cubic TiCrIrZn (F-43m, #216), -2% axial strain in the [001] direction / DFT-PBEsol / D_calc: 10.82 g/cm3 / avg. NN distance rNN: 2.612 angstrom / minimum distance from Zn to its nearest neighbors: 2.612 angstrom / maximum first-shell bond length around zinc: 2.612 angstrom / average strain perpendicular to the loading direction: 0.745 %
Ba2CaReO6 (Fm-3m) / DFT-r2SCAN / D_calc: 6.75 g/cm3
monoclinic C10H12Co2N2O10 (P2_1/c, #14) / r²SCAN+rVV10 / D_calc: 2.07 g/cm3
gamma-manganese(II) selenide / DFT-r2SCAN / D_calc: 4.45 g/cm3 / energy relative to competing phases: -202 meV/atom / E_coh: 3.82 eV atom⁻¹ [expt.: MnSe (Fm-3m): cohesive energy = 680 kJ/mol (heats of formation); MnSe (cubic, Fm-3m): density = 5.59 g/cm³ (288 K)]
tetragonal CsCu4S3 (P4/mmm, #123) / DFT-r2SCAN / D_calc: 5.31 g/cm3 / energy relative to competing phases: 14 meV/atom / E_coh: 3.67 eV atom⁻¹ / N(EF): 0.49 per eV per atom
tetragonal ZrNb2Al4 (I4/mmm, #139) / DFT-r2SCAN / D_calc: 5.20 g/cm3 / energy relative to competing phases: 22 meV/atom / E_coh: 5.17 eV atom⁻¹ / N(EF): 0.20 per eV per atom
orthorhombic LiHfNO (Pmmn, #59) / DFT-PBEsol / D_calc: 8.529 g/cm3 / avg. NN distance rNN: 2.119 angstrom / cell length a: 3.159 angstrom / b: 4.269 angstrom / c lattice constant: 6.220 angstrom / average of the 6 shortest interatomic distances from the Hf site: 2.145 angstrom
non-crystalline ZnO-In2O3-MgO (molar ratio 73.6:14.9:11.5) / r²SCAN+rVV10 (remark: a learned potential made the glass) / material density: 5.773 g/cm3 / Young's modulus: 103.354 GPa / mean cation coordination number: 4.525 / mean bond distance: 2.041 angstrom / formation energy per atom (E_form): -1.726 eV atom⁻¹
non-crystalline Sb41Te30S29 / r²SCAN+rVV10 (remark: a learned potential made the glass) / material density: 5.129 g/cm3 / Young's modulus: 20.308 GPa / mean coordination number: 2.553 / mean bond distance: 2.708 angstrom / formation energy per atom (E_form): -0.102 eV atom⁻¹
monoclinic Sr2Pb3O8 (C2/m, #12) / DFT-r2SCAN / D_calc: 7.20 g/cm3 / energy relative to competing phases: -2 meV/atom / E_coh: 4.39 eV atom⁻¹
triclinic Ag5TiS4 (P-1, #2) / r²SCAN+rVV10 / D_calc: 6.17 g/cm3 / energy relative to competing phases: 92 meV/atom / E_coh: 3.73 eV atom⁻¹ / N(EF): 0.14 per eV per atom
cubic AuGeTe (P2_13, #198) / r²SCAN+rVV10 / D_calc: 9.48 g/cm3 / energy relative to competing phases: 17 meV/atom / E_coh: 3.47 eV atom⁻¹ / N(EF): 0.42 per eV per atom
monoclinic barium digermanate (BaGe2O5) (C2/c, #15) / DFT-r2SCAN / D_calc: 4.51 g/cm3 / energy relative to competing phases: 39 meV/atom / E_coh: 5.23 eV atom⁻¹
K2AgAu (Amm2) / DFT-r2SCAN / D_calc: 4.73 g/cm3 / energy relative to competing phases: 43 meV/atom / E_coh: 2.14 eV atom⁻¹ / N(EF): 0.11 per eV per atom
CdAlSbTe (R3m) / DFT-r2SCAN / D_calc: 5.03 g/cm3 / energy relative to competing phases: 18 meV/atom / E_coh: 2.77 eV atom⁻¹
Sr4SbPBr2 (I-4m2) / DFT-HSE06 / D_calc: 3.989 g/cm3 / avg. NN distance rNN: 3.108 angstrom / cell length a: 6.371 angstrom / c lattice constant: 13.60 angstrom / average distance between Sb and its 6 nearest neighbours: 3.226 angstrom / average distance between P and its 6 nearest neighbours: 3.111 angstrom
amorphous Al65Na35 oxide / r²SCAN+rVV10 (remark: a learned potential made the glass) / material density: 2.66 g/cm3
tetragonal La2Pt3CuSb4 (P-4m2, #115) / DFT-r2SCAN / D_calc: 10.3 g/cm3
trigonal LaMo(PO4)2 (P-3m1, #164) / r²SCAN+U / D_calc: 4.35 g/cm3
hexagonal ZrOsB (P-62m, #189) / DFT-r2SCAN / D_calc: 12.07 g/cm3 / E_coh: 7.37 eV atom⁻¹ / N(EF): 0.26 per eV per atom
a-Fe66Si20B14 / DFT-r2SCAN (remark: a learned potential made the glass) / material density: 6.70 g/cm3
monoclinic SbAsO3 (P2_1/c, #14) / r²SCAN+rVV10 / D_calc: 4.83 g/cm3 / energy relative to competing phases: 42 meV/atom / E_coh: 4.23 eV atom⁻¹
tetragonal germanium oxide / DFT-r2SCAN / D_calc: 6.22 g/cm3 / energy relative to competing phases: -472 meV/atom / E_coh: 5.00 eV atom⁻¹ [expt.: density = 6.286 g/cm³ (rutile, 293 K, X-ray), cohesive energy = 340.9 kcal/mol (rutile)]
Mn3CoB4 (Cmc21) / DFT-r2SCAN / D_calc: 6.74 g/cm3 / energy relative to competing phases: 35 meV/atom / E_coh: 5.29 eV atom⁻¹ / N(EF): 0.39 per eV per atom
Ta2FeB2 (P4/mbm) / DFT-r2SCAN / D_calc: 12.97 g/cm3 / energy relative to competing phases: -12 meV/atom / E_coh: 7.28 eV atom⁻¹ / N(EF): 0.33 per eV per atom
tetragonal Li2ZnSe2 (P-4m2, #115) / r²SCAN+rVV10 / D_calc: 4.04 g/cm3 / E_coh: 3.19 eV atom⁻¹
rhombohedral Fe4PS7 (R3, #146) / DFT-r2SCAN / D_calc: 4.96 g/cm3 / energy relative to competing phases: 58 meV/atom / E_coh: 4.02 eV atom⁻¹
a-Fe47B29Co19Ta5 / DFT-r2SCAN (remark: a learned potential made the glass) / material density: 8.218 g/cm3 / formation energy per atom (E_form): -0.038 eV atom⁻¹
KBaPrWO6 (F-43m) / DFT-r2SCAN / D_calc: 6.34 g/cm3 / energy relative to competing phases: 22 meV/atom
monoclinic KV3Si6O17 (Cm, #8) / r²SCAN+U+rVV10 / D_calc: 3.00 g/cm3 / energy relative to competing phases: 18 meV/atom
tetragonal YNiZnSi2 (I-4m2, #119) / DFT-r2SCAN / D_calc: 5.71 g/cm3 / energy relative to competing phases: 27 meV/atom / E_coh: 4.59 eV atom⁻¹ / N(EF): 0.22 per eV per atom
a-Ni61Nb21B9Ta9 / DFT-r2SCAN (remark: a learned potential made the glass) / material density: 9.768 g/cm3 / formation energy per atom (E_form): -0.160 eV atom⁻¹